Simulation summary

Task: estimate the DFT (r2SCAN) result for ordered Na1.5Li0.5PuO3 [C2/m].
Answer: ΔE_hull 35 meV per atom, cohesive energy per atom 4.97 eV atom⁻¹, mass density 6.79 g/cm^3 and formation energy with SOC -2.625 eV atom⁻¹

Task: estimate the r2SCAN+rVV10 result for Cs3CeAc3Te8 [R-3m].
Answer: ΔE_hull 73 meV per atom, cohesive energy per atom 4.21 eV atom⁻¹, mass density 5.24 g/cm^3 and formation energy with SOC -1.660 eV atom⁻¹

Task: estimate the r2SCAN+rVV10 result for MnScInTe3 [P21/m].
Answer: ΔE_hull 38 meV per atom, cohesive energy per atom 3.80 eV atom⁻¹, mass density 5.39 g/cm^3 and formation energy with SOC -0.819 eV atom⁻¹

Task: estimate the DFT (r2SCAN) result for EuCmV2O8 [I-4m2].
Answer: ΔE_hull 4 meV per atom, cohesive energy per atom 6.24 eV atom⁻¹, mass density 6.17 g/cm^3 and net magnetic moment 0.00 μB per formula unit

Q: What does DFT (r2SCAN) give for melilite-type Nd2Be2SiO7 (remark: 4f levels left out)?
A: The ΔE_hull is 0.0 meV per atom and the mass density is 5.45 g/cm^3.

Q: What does r2SCAN+U give for Ba3Np2PuO9 [P-3m1]?
A: The ΔE_hull is 44 meV per atom and the mass density is 8.09 g/cm^3.

Q: What does r2SCAN+rVV10 give for TiVAt6 [P-31m]?
A: The ΔE_hull is 0.0 meV per atom, the mass density is 7.39 g/cm^3 and the formation energy with SOC is -0.488 eV atom⁻¹.

Q: What does r2SCAN+rVV10 give for Rb4Au2BiP [Amm2]?
A: The ΔE_hull is 16 meV per atom, the cohesive energy per atom is 2.64 eV atom⁻¹, the mass density is 5.86 g/cm^3 and the formation energy with SOC is -0.500 eV atom⁻¹.

Task: estimate the r2SCAN+rVV10 result for CdGaBrCl4 [C2/m].
Answer: ΔE_hull 94 meV per atom, cohesive energy per atom 2.82 eV atom⁻¹ and mass density 2.83 g/cm^3

Task: estimate the r2SCAN+rVV10 result for BaSrCdBiAs [Cmc21].
Answer: ΔE_hull 8 meV per atom, cohesive energy per atom 3.28 eV atom⁻¹, mass density 6.17 g/cm^3 and formation energy with SOC -1.050 eV atom⁻¹

Q: What does DFT (r2SCAN) give for RbK2YF6 [P21/c]?
A: The ΔE_hull is 28 meV per atom, the cohesive energy per atom is 4.75 eV atom⁻¹ and the mass density is 3.12 g/cm^3.

Task: estimate the DFT (r2SCAN) result for sulvanite-type Cu3VSe4.
Answer: ΔE_hull 0.0 meV per atom, cohesive energy per atom 3.88 eV atom⁻¹ and mass density 5.32 g/cm^3

Task: estimate the DFT (r2SCAN) result for Fr2ZnPb [Cmcm].
Answer: ΔE_hull 2 meV per atom, mass density 6.30 g/cm^3 and formation energy with SOC -0.196 eV atom⁻¹

Q: What does r2SCAN+rVV10 give for C4H8Br2O2Zn [P21/c]?
A: The ΔE_hull is 164 meV per atom, the cohesive energy per atom is 3.99 eV atom⁻¹ and the mass density is 2.59 g/cm^3.

Q: What does r2SCAN+rVV10 give for Cs2RbTl3Br6 [C2/m]?
A: The ΔE_hull is 42 meV per atom, the cohesive energy per atom is 2.98 eV atom⁻¹, the mass density is 4.98 g/cm^3 and the formation energy with SOC is -1.408 eV atom⁻¹.

Task: estimate the DFT (r2SCAN) result for Mg9Ge5 [R-3].
Answer: ΔE_hull 68 meV per atom, cohesive energy per atom 2.76 eV atom⁻¹ and mass density 3.45 g/cm^3

Q: What does r2SCAN+rVV10 give for BaBiS3 [P212121]?
A: The ΔE_hull is 2 meV per atom, the cohesive energy per atom is 4.07 eV atom⁻¹, the mass density is 5.37 g/cm^3 and the formation energy with SOC is -1.210 eV atom⁻¹.

Task: estimate the r2SCAN+rVV10 result for Rb2U2PuTe6 [C2/m].
Answer: ΔE_hull 26 meV per atom, cohesive energy per atom 4.19 eV atom⁻¹, mass density 6.07 g/cm^3 and formation energy with SOC -1.227 eV atom⁻¹

Q: What does DFT (r2SCAN) give for KSrVO4 [Pnma]?
A: The ΔE_hull is 0.0 meV per atom, the cohesive energy per atom is 5.55 eV atom⁻¹ and the mass density is 3.72 g/cm^3.

Task: estimate the r2SCAN+rVV10 result for RbInNpCl6 [P42nm].
Answer: ΔE_hull 151 meV per atom, cohesive energy per atom 3.77 eV atom⁻¹, mass density 3.32 g/cm^3 and formation energy with SOC -1.953 eV atom⁻¹

Q: What does DFT (r2SCAN) give for AgPbAsS3 [P21/c]?
A: The ΔE_hull is 0.0 meV per atom, the cohesive energy per atom is 3.25 eV atom⁻¹, the mass density is 5.69 g/cm^3 and the formation energy with SOC is -0.304 eV atom⁻¹.
Experiment gives it a density of 5.822 g/cm³ (marrite, monoclinic, calculated from X-ray cell).

Q: What does DFT (r2SCAN) give for RbAu(N3)4 [C2/c]?
A: The ΔE_hull is 565 meV per atom, the cohesive energy per atom is 3.91 eV atom⁻¹, the mass density is 3.31 g/cm^3 and the formation energy with SOC is 0.487 eV atom⁻¹.

Q: What does r2SCAN+rVV10 give for Cs3Rb4NaI8 [R-3m]?
A: The ΔE_hull is 43 meV per atom, the cohesive energy per atom is 2.82 eV atom⁻¹, the mass density is 3.70 g/cm^3 and the formation energy with SOC is -1.659 eV atom⁻¹.

Task: estimate the r2SCAN+rVV10 result for MgMnSe2 [P-4m2].
Answer: ΔE_hull 29 meV per atom, cohesive energy per atom 3.84 eV atom⁻¹ and mass density 3.89 g/cm^3

Q: What does r2SCAN+rVV10 give for KSrLaCl6 [P-31c]?
A: The ΔE_hull is 101 meV per atom, the cohesive energy per atom is 4.35 eV atom⁻¹ and the mass density is 2.64 g/cm^3.

Task: estimate the r2SCAN+rVV10 result for Ba7SnBi2O2 [I4/mmm].
Answer: ΔE_hull 6 meV per atom, cohesive energy per atom 4.19 eV atom⁻¹, mass density 6.07 g/cm^3 and formation energy with SOC -1.693 eV atom⁻¹

Q: What does r2SCAN+rVV10 give for C14H20FNOS [P21]?
A: The ΔE_hull is 174 meV per atom, the cohesive energy per atom is 4.56 eV atom⁻¹ and the mass density is 1.35 g/cm^3.

Q: What does r2SCAN+rVV10 give for Cu5SbCl12 [C2/m]?
A: The ΔE_hull is 47 meV per atom, the cohesive energy per atom is 2.98 eV atom⁻¹, the mass density is 3.62 g/cm^3 and the formation energy with SOC is -0.805 eV atom⁻¹.

Q: What does r2SCAN+rVV10 give for C5H3CuN5O2 [C2/c]?
A: The ΔE_hull is 315 meV per atom, the cohesive energy per atom is 5.05 eV atom⁻¹ and the mass density is 2.17 g/cm^3.

Q: What does DFT (r2SCAN) give for La2HfO5 [Pnma]?
A: The ΔE_hull is 27 meV per atom, the cohesive energy per atom is 7.32 eV atom⁻¹, the mass density is 7.16 g/cm^3 and the formation energy with SOC is -3.768 eV atom⁻¹.

Task: estimate the r2SCAN+U result for SrCo(SeO4)2 [R-3].
Answer: ΔE_hull 51 meV per atom and mass density 4.67 g/cm^3

Q: What does r2SCAN+rVV10 give for ZnAl2TeSe3 [P1]?
A: The ΔE_hull is 14 meV per atom, the cohesive energy per atom is 3.68 eV atom⁻¹, the mass density is 4.51 g/cm^3 and the formation energy with SOC is -0.852 eV atom⁻¹.